Task: estimate the HSE03 result for niobium sulfide (NbS) in I41md, #109.
Answer: frequency of the lowest Γ-point optical mode (negative values denote imaginary frequencies) 165.4 cm⁻¹

Task: estimate the r²SCAN+U result for strontium niobium vanadium oxide (Sr3Nb2VO9) in P-3m1, #164.
Answer: net magnetic moment μ 0.00 μB/atom